Calculated properties

Rb2KScF6 [I4/m], electrons by HSE06 + SOC -> Seebeck coefficient at 600 K (doping 1e+18 per cm³) -510 μV/K, Seebeck coefficient at 600 K (doping 1e+19 per cm³) -315 μV/K, Seebeck coefficient at 600 K (doping 1e+20 per cm³) -146 μV/K
CuAlSeS [Cc], conduction-band electrons by HSE06 + SOC -> Seebeck coefficient at 600 K (doping 1e+18 per cm³) -390 μV/K, Seebeck coefficient at 600 K (doping 1e+19 per cm³) -207 μV/K, Seebeck coefficient at 600 K (doping 1e+20 per cm³) -115 μV/K
gallium(III) telluride [Imm2], conduction-band electrons by r²SCAN + SOC (remark: The undoped crystal's own electrons and holes change the coefficient by 10 μV/K or more up to 10¹⁸ per cm³ at 600 K and up to 10¹⁹ at 900 K, and the second set's often at heavier doping and lower temperature too. Those values hang on the gap, and on giving electrons and holes the same relaxation time. r2SCAN usually makes a gap too narrow. HSE06 gives these bands a gap of 0.92 eV) -> Seebeck coefficient at 600 K (doping 1e+18 per cm³) -472 μV/K, Seebeck coefficient at 600 K (doping 1e+19 per cm³) -398 μV/K, Seebeck coefficient at 600 K (doping 1e+20 per cm³) -215 μV/K, Seebeck coefficient at 600 K (doping 1e+21 per cm³) -86 μV/K
Y₃Ag₃TeS₈ [R3̄m], conduction-band electrons by HSE06 + SOC -> Seebeck coefficient at 600 K (doping 1e+18 per cm³) -605 μV/K, Seebeck coefficient at 600 K (doping 1e+19 per cm³) -407 μV/K, Seebeck coefficient at 600 K (doping 1e+20 per cm³) -216 μV/K, Seebeck coefficient at 600 K (doping 1e+21 per cm³) -56 μV/K
SmCuSn [P6₃mc], hole carriers by r²SCAN + SOC (remark: The undoped crystal's own electrons and holes change the coefficient by 10 μV/K or more up to 10²⁰ per cm³ at 300 K, up to 10²⁰ at 600 K and up to 10²¹ at 900 K, and the second set's often at heavier doping and lower temperature too. Those values, of which some even have their sign reversed, hang on the overlap, and on giving electrons and holes the same relaxation time. r2SCAN can close a real gap. In the DFT code and without spin-orbit coupling, HSE06 gives these bands no gap) -> Seebeck coefficient at 600 K (doping 1e+18 per cm³) -28 μV/K, Seebeck coefficient at 600 K (doping 1e+19 per cm³) -28 μV/K, Seebeck coefficient at 600 K (doping 1e+20 per cm³) -26 μV/K, Seebeck coefficient at 600 K (doping 1e+21 per cm³) 14 μV/K
LaPdAs [P6₃/mmc], conduction-band electrons by r²SCAN + SOC (remark: The undoped crystal's own electrons and holes change the coefficient by 10 μV/K or more up to 10²¹ per cm³ at 300 K, up to 10²¹ at 600 K and up to 10²¹ at 900 K, and the second set's often at heavier doping and lower temperature too. Those values, of which some even have their sign reversed, hang on the overlap, and on giving electrons and holes the same relaxation time. r2SCAN can close a real gap. HSE06 gives these bands no gap) -> Seebeck coefficient at 600 K (doping 1e+18 per cm³) -1 μV/K, Seebeck coefficient at 600 K (doping 1e+19 per cm³) -2 μV/K, Seebeck coefficient at 600 K (doping 1e+20 per cm³) -13 μV/K, Seebeck coefficient at 600 K (doping 1e+21 per cm³) -75 μV/K
ordered Zr₀.₅Ti₀.₅O₂ [P1], hole carriers by r²SCAN + SOC -> Seebeck coefficient at 600 K (doping 1e+18 per cm³) 739 μV/K, Seebeck coefficient at 600 K (doping 1e+19 per cm³) 541 μV/K, Seebeck coefficient at 600 K (doping 1e+20 per cm³) 344 μV/K, Seebeck coefficient at 600 K (doping 1e+21 per cm³) 165 μV/K
BaAu₂GeTe₄ [I222], conduction-band electrons by r²SCAN + SOC (remark: The undoped crystal's own electrons and holes change the coefficient by 10 μV/K or more up to 10¹⁹ per cm³ at 300 K, up to 10²⁰ at 600 K and up to 10²⁰ at 900 K, and the second set's often at heavier doping and lower temperature too. Those values, of which some even have their sign reversed, hang on the overlap, and on giving electrons and holes the same relaxation time. r2SCAN can close a real gap. HSE06 gives these bands a gap of 0.11 eV) -> Seebeck coefficient at 600 K (doping 1e+18 per cm³) 7 μV/K, Seebeck coefficient at 600 K (doping 1e+19 per cm³) -5 μV/K, Seebeck coefficient at 600 K (doping 1e+20 per cm³) -73 μV/K, Seebeck coefficient at 600 K (doping 1e+21 per cm³) -53 μV/K